When Cu2AgSbO4 (space group No. 6) is calculated with PET-OMat, harmonic, on a structure that the potential relaxed and DFT didn't, the ratio of the lowest phonon gap's upper edge to its lower (1 if there is no gap) by a learned potential is 1.03, the zero-point energy by a learned potential is 55.2 meV per atom and the vibrational entropy at 298 K by a learned potential is 205.6 J/(mol K). We ran PET-MAD, harmonic, on a structure that the potential relaxed and DFT didn't on HfTi2N4 (space group R-3m) and found that its ratio of the lowest phonon gap's upper edge to its lower (1 if there is no gap) by a learned potential is 1, its zero-point energy by a learned potential is 74.1 meV per atom and its vibrational entropy at 298 K by a learned potential is 123.2 J/(mol K). When Al3MgO (space group No. 156) is calculated with PET-MAD, harmonic, on a structure that the potential relaxed and DFT didn't, the ratio of the lowest phonon gap's upper edge to its lower (1 if there is no gap) by a learned potential is 1.16, the zero-point energy by a learned potential is 53.6 meV per atom and the vibrational entropy at 298 K by a learned potential is 110.0 J/(mol K). When AuFeSr2S4 (space group No. 25) is calculated with PET-OMat, harmonic, on a structure that the potential relaxed and DFT didn't, the ratio of the lowest phonon gap's upper edge to its lower (1 if there is no gap) by a learned potential is 1.04, the zero-point energy by a learned potential is 31.1 meV per atom and the vibrational entropy at 298 K by a learned potential is 293.6 J/(mol K). When Ga2GeO5 (space group No. 10) is calculated with PET-MAD, harmonic, on a structure that the potential relaxed and DFT didn't, the ratio of the lowest phonon gap's upper edge to its lower (1 if there is no gap) by a learned potential is 1, the zero-point energy by a learned potential is 76.1 meV per atom and the vibrational entropy at 298 K by a learned potential is 129.6 J/(mol K). When Sn2Co2Ge (space group No. 164) is calculated with PET-MAD, harmonic, on a structure that the potential relaxed and DFT didn't, the ratio of the lowest phonon gap's upper edge to its lower (1 if there is no gap) by a learned potential is 1, the zero-point energy by a learned potential is 31.5 meV per atom and the vibrational entropy at 298 K by a learned potential is 168.5 J/(mol K). We ran PET-OMat, harmonic, on a structure that the potential relaxed and DFT didn't on MoIn2O5 (space group No. 62) and found that its ratio of the lowest phonon gap's upper edge to its lower (1 if there is no gap) by a learned potential is 1.06, its zero-point energy by a learned potential is 57.7 meV per atom and its vibrational entropy at 298 K by a learned potential is 182.4 J/(mol K). When WIn2N2 (space group No. 194) is calculated with PET-MAD, harmonic, on a structure that the potential relaxed and DFT didn't, the ratio of the lowest phonon gap's upper edge to its lower (1 if there is no gap) by a learned potential is 1.71, the zero-point energy by a learned potential is 54.9 meV per atom and the vibrational entropy at 298 K by a learned potential is 132.0 J/(mol K). When LaHf3As4 (space group P63/mmc) is calculated with PET-MAD, harmonic, on a structure that the potential relaxed and DFT didn't, the ratio of the lowest phonon gap's upper edge to its lower (1 if there is no gap) by a learned potential is 1.2, the zero-point energy by a learned potential is 26.2 meV per atom and the vibrational entropy at 298 K by a learned potential is 300.8 J/(mol K). We ran PET-OMat, harmonic, on a structure that the potential relaxed and DFT didn't on W2TiCoS6 (space group No. 59) and found that its ratio of the lowest phonon gap's upper edge to its lower (1 if there is no gap) by a learned potential is 1, its zero-point energy by a learned potential is 48.1 meV per atom and its vibrational entropy at 298 K by a learned potential is 239 J/(mol K). When Pt4Ge (space group No. 139) is calculated with PET-MAD, harmonic, on a structure that the potential relaxed and DFT didn't, the ratio of the lowest phonon gap's upper edge to its lower (1 if there is no gap) by a learned potential is 1.2, the zero-point energy by a learned potential is 23.3 meV per atom and the vibrational entropy at 298 K by a learned potential is 206.5 J/(mol K). When NbNi3P3 (space group Amm2) is calculated with PET-MAD, harmonic, on a structure that the potential relaxed and DFT didn't, the ratio of the lowest phonon gap's upper edge to its lower (1 if there is no gap) by a learned potential is 1, the zero-point energy by a learned potential is 43.6 meV per atom and the vibrational entropy at 298 K by a learned potential is 181.3 J/(mol K). When Ge2Te (space group No. 63) is calculated with PET-MAD, harmonic, on a structure that the potential relaxed and DFT didn't, the ratio of the lowest phonon gap's upper edge to its lower (1 if there is no gap) by a learned potential is 1, the zero-point energy by a learned potential is 28.0 meV per atom and the vibrational entropy at 298 K by a learned potential is 115.8 J/(mol K). We ran a learned potential, harmonic, on a structure that the potential relaxed and DFT didn't on ZnCN2 (space group R-3m) and found that its ratio of the lowest phonon gap's upper edge to its lower (1 if there is no gap) by a learned potential is 1.46, its zero-point energy by a learned potential is 101.5 meV per atom and its vibrational entropy at 298 K by a learned potential is 73.6 J/(mol K). When GaLaSr2S5 (space group No. 14) is calculated with PET-MAD, harmonic, on a structure that the potential relaxed and DFT didn't, the ratio of the lowest phonon gap's upper edge to its lower (1 if there is no gap) by a learned potential is 1.46, the zero-point energy by a learned potential is 31.4 meV per atom and the vibrational entropy at 298 K by a learned potential is 322.2 J/(mol K). When NbCuSiSb (space group Cmcm) is calculated with PET-MAD, harmonic, on a structure that the potential relaxed and DFT didn't, the ratio of the lowest phonon gap's upper edge to its lower (1 if there is no gap) by a learned potential is 1, the zero-point energy by a learned potential is 36.7 meV per atom and the vibrational entropy at 298 K by a learned potential is 117.2 J/(mol K). When Mo5Si2 (space group No. 15) is calculated with PET-MAD, harmonic, on a structure that the potential relaxed and DFT didn't, the ratio of the lowest phonon gap's upper edge to its lower (1 if there is no gap) by a learned potential is 1.13, the zero-point energy by a learned potential is 41.8 meV per atom and the vibrational entropy at 298 K by a learned potential is 181.3 J/(mol K). When CuYTeS (space group No. 156) (element: Cu) is calculated with a learned potential, harmonic, on a structure that the potential relaxed and DFT didn't, the ratio of the lowest phonon gap's upper edge to its lower (1 if there is no gap) by a learned potential is 1.19, the zero-point energy by a learned potential is 28.1 meV per atom, the vibrational entropy at 298 K by a learned potential is 150.4 J/(mol K), the mean frequency of Cu's vibrations by a learned potential is 115 cm⁻¹ and the root-mean-square displacement of Cu along one axis at 298 K by a learned potential is 0.139 Å. When MgCaGe2 (space group No. 62) is calculated with PET-MAD, harmonic, on a structure that the potential relaxed and DFT didn't, the ratio of the lowest phonon gap's upper edge to its lower (1 if there is no gap) by a learned potential is 1.15, the zero-point energy by a learned potential is 30.3 meV per atom and the vibrational entropy at 298 K by a learned potential is 136.8 J/(mol K). We ran a learned potential, harmonic, on a structure that the potential relaxed and DFT didn't on Au3Mg2Sc (space group No. 164) and found that its ratio of the lowest phonon gap's upper edge to its lower (1 if there is no gap) by a learned potential is 2.15, its zero-point energy by a learned potential is 26.6 meV per atom and its vibrational entropy at 298 K by a learned potential is 245.4 J/(mol K). We ran PET-MAD, harmonic, on a structure that the potential relaxed and DFT didn't on AlMgSr2N3 (space group No. 14) and found that its ratio of the lowest phonon gap's upper edge to its lower (1 if there is no gap) by a learned potential is 1.05, its zero-point energy by a learned potential is 62.4 meV per atom and its vibrational entropy at 298 K by a learned potential is 143.5 J/(mol K). When ZrCuKSe3 (space group No. 63) is calculated with a learned potential, harmonic, on a structure that the potential relaxed and DFT didn't, the ratio of the lowest phonon gap's upper edge to its lower (1 if there is no gap) by a learned potential is 1, the zero-point energy by a learned potential is 25.8 meV per atom and the vibrational entropy at 298 K by a learned potential is 228.6 J/(mol K). When Fe3Al (space group Fm-3m) is calculated with a learned potential, harmonic, on a structure that the potential relaxed and DFT didn't, the ratio of the lowest phonon gap's upper edge to its lower (1 if there is no gap) by a learned potential is 1.1, the zero-point energy by a learned potential is 42.6 meV per atom and the vibrational entropy at 298 K by a learned potential is 104.0 J/(mol K). We ran PET-MAD, harmonic, on a structure that the potential relaxed and DFT didn't on LaSc2NbS6 (space group Cmcm) and found that its ratio of the lowest phonon gap's upper edge to its lower (1 if there is no gap) by a learned potential is 1, its zero-point energy by a learned potential is 41.7 meV per atom and its vibrational entropy at 298 K by a learned potential is 270 J/(mol K). We ran PET-OMat, harmonic, on a structure that the potential relaxed and DFT didn't on Na2TcPb (space group P-6m2) and found that its ratio of the lowest phonon gap's upper edge to its lower (1 if there is no gap) by a learned potential is 1.04, its zero-point energy by a learned potential is 20.4 meV per atom and its vibrational entropy at 298 K by a learned potential is 182.0 J/(mol K). When VLu2O5 (space group No. 62) is calculated with PET-OMat, harmonic, on a structure that the potential relaxed and DFT didn't, the ratio of the lowest phonon gap's upper edge to its lower (1 if there is no gap) by a learned potential is 1.02, the zero-point energy by a learned potential is 63.5 meV per atom and the vibrational entropy at 298 K by a learned potential is 167.2 J/(mol K). We ran PET-OMat, harmonic, on a structure that the potential relaxed and DFT didn't on Mn3BaSe4 (space group No. 152) and found that its ratio of the lowest phonon gap's upper edge to its lower (1 if there is no gap) by a learned potential is 1, its zero-point energy by a learned potential is 23.2 meV per atom and its vibrational entropy at 298 K by a learned potential is 337.6 J/(mol K). When Sr2CoB2O6 (space group No. 12) is calculated with a learned potential, harmonic, on a structure that the potential relaxed and DFT didn't, the ratio of the lowest phonon gap's upper edge to its lower (1 if there is no gap) by a learned potential is 1.4, the zero-point energy by a learned potential is 86.9 meV per atom and the vibrational entropy at 298 K by a learned potential is 201 J/(mol K). When BeNi8Ge3 (space group No. 6) (element: Be) is calculated with a learned potential, harmonic, on a structure that the potential relaxed and DFT didn't, the ratio of the lowest phonon gap's upper edge to its lower (1 if there is no gap) by a learned potential is 1.1, the zero-point energy by a learned potential is 39.1 meV per atom, the vibrational entropy at 298 K by a learned potential is 338 J/(mol K), the mean frequency of Be's vibrations by a learned potential is 397 cm⁻¹ and the root-mean-square displacement of Be along one axis at 298 K by a learned potential is 0.099 Å. When MnGe53 (space group No. 216) (element: Mn) is calculated with a learned potential, harmonic, on a structure that the potential relaxed and DFT didn't, the ratio of the lowest phonon gap's upper edge to its lower (1 if there is no gap) by a learned potential is 1, the zero-point energy by a learned potential is 35.9 meV per atom, the vibrational entropy at 298 K by a learned potential is 1685 J/(mol K), the mean frequency of Mn's vibrations by a learned potential is 192 cm⁻¹ and the root-mean-square displacement of Mn along one axis at 298 K by a learned potential is 0.110 Å. We ran a learned potential, harmonic, on a structure that the potential relaxed and DFT didn't on Mn3SiC (space group No. 63) and found that its ratio of the lowest phonon gap's upper edge to its lower (1 if there is no gap) by a learned potential is 1.03, its zero-point energy by a learned potential is 57.9 meV per atom and its vibrational entropy at 298 K by a learned potential is 105.5 J/(mol K). We ran PET-MAD, harmonic, on a structure that the potential relaxed and DFT didn't on Zn2HfO4 (space group Pnnm) and found that its ratio of the lowest phonon gap's upper edge to its lower (1 if there is no gap) by a learned potential is 1, its zero-point energy by a learned potential is 61.9 meV per atom and its vibrational entropy at 298 K by a learned potential is 149.1 J/(mol K).